Simulation summary

compound	symmetry	method	result
orthorhombic Y<sub>2</sub>Ni<sub>2</sub>Au intermetallic	Cmmm	r2SCAN	ρλ product along the least favorable axis 13.8 ×10⁻¹⁶ Ω m²
orthorhombic potassium europium fluoride (KEuF<sub>4</sub>)	Pnma	r2SCAN	formation enthalpy -3.70 eV per atom